First-principles data

crystal  space group  theory  remark  result
CaFe₂SiO₆  C2  DFT (r2SCAN)  -  magnetic moment 0.00 μB per formula unit
barium thorium tantalum oxide (BaThTa₂O₈)  I4̄  DFT (r2SCAN)  -  net moment 0.00 μB/formula unit
sodium erbium chloride (NaErCl₄)  P2/c  DFT (r2SCAN)  4f moments left out  net magnetic moment 0.00 μB per formula unit
iron chromium bismuth oxide (FeCr₂BiO₈)  P3̄m1  DFT (r2SCAN)  another spin order may be lower  magnetic moment per formula unit 5.22 μB